Q: What does G0W0 with the Bethe-Salpeter equation (from r²SCAN) give for beta-Ga2O3?
A: The lowest direct excitonic transition energy from G₀W₀ and the Bethe–Salpeter equation is 4.70 eV and the theoretical exciton binding energy Eb accounted for in the optical band gap is 0.24 eV.